Simulation summary

Mg<sub>4</sub>Rh (I4/m, no. 87) / r2SCAN / density of states at the Fermi level: 0.32 per eV per atom
CuMnCr<sub>4</sub>S<sub>8</sub> (F-43m, no. 216), at a temperature of 600 K / r2SCAN / median heat-carrier MFP: 53 nm / median velocity of the phonons responsible for heat conduction: 2.9 km/s / median lifetime of heat-carrying phonons: 15 ps
Na<sub>2</sub>CrTe<sub>2</sub> (Pnnm, no. 58) / r2SCAN / volume per atom: 30.5 A^3/atom
LiNb3O8 (Cm) / r2SCAN (remark: signs depend on the cell's orientation) / bare electronic contribution to r<sub>62</sub>: -0.65 pm/V / bare electronic contribution to r<sub>42</sub>: 0.24 pm/V / bare electronic contribution to r<sub>11</sub>: -0.98 pm/V / bare electronic contribution to r<sub>33</sub>: -0.31 pm/V / bare electronic contribution to r<sub>51</sub>: -0.22 pm/V / bare electronic contribution to r<sub>21</sub>: -0.56 pm/V
Sr<sub>2</sub>Ag<sub>2</sub>Ge (C2/c, no. 15) / r2SCAN / volume-specific absorption cross-section σ<sub>abs</sub>/V of a small sphere in H₂O (400–700 nm): 23 μm²/μm³ / volume-specific absorption cross-section σ<sub>abs</sub>/V of a small sphere in H₂O (700–1350 nm): 5.1 μm²/μm³
SrPuCl<sub>6</sub> (R-3, no. 148) / r2SCAN+U / μ_0M_s: 0.19 T
HfSn<sub>2</sub>S<sub>6</sub> (R-3, no. 148) / MACE-MPA-0+D3(BJ) (machine-learned potential) / G<sub>VRH</sub>: 24.20 GPa / VRH Young's modulus: 61.55 GPa / C<sub>11</sub>: 131.7 GPa / C<sub>12</sub>: 46.69 GPa / C<sub>13</sub>: 20.75 GPa / C<sub>33</sub>: 41.16 GPa
Cd<sub>3</sub>BeO<sub>4</sub> (Pmn2<sub>1</sub>, no. 31) / an optimally tuned hybrid with spin-orbit coupling / calculated bandgap: 2.34 eV
Cs<sub>3</sub>V<sub>4</sub>O<sub>8</sub>(TeO<sub>3</sub>)<sub>2</sub>Cl (Pnnm, no. 58) / r2SCAN+U / maximum spin moment within an atomic sphere: 0.67 μB / energy difference E<sub>non</sub>-AM − E<sub>AM</sub> between the most stable non-altermagnetic and altermagnetic orders: -4.1 meV per magnetic atom
KMoF6 (Immm) / HSE06 / maximum absolute local magnetic moment on Mo (atomic-sphere integration): 0.53 μB
Sn2Sb2Te4S (P-3m1), holes / r2SCAN + spin-orbit coupling (remark: The undoped crystal's own electrons and holes change the coefficient by 10 μV/K or more up to 10¹⁸ per cm³ at 300 K, up to 10¹⁹ at 600 K and up to 10²⁰ at 900 K, and the second set's often at heavier doping and lower temperature too. Those values hang on the gap, and on giving electrons and holes the same relaxation time. r2SCAN usually makes a gap too narrow. HSE06 gives these bands a gap of 0.11 eV) / Seebeck coefficient α for a doping density of 1e+18/cm³ at room temperature: 164 μV/K / Seebeck coefficient α for a doping density of 1e+19/cm³ at room temperature: 146 μV/K / Seebeck coefficient α for a doping density of 1e+20/cm³ at room temperature: 108 μV/K / Seebeck coefficient α for a doping density of 1e+21/cm³ at room temperature: 39 μV/K
Ti3InN (Pmmm) / PET-OMAD-S (machine-learned potential) / lowest ω<sub>opt</sub>(Γ) (< 0 if imaginary): 111.2 1/cm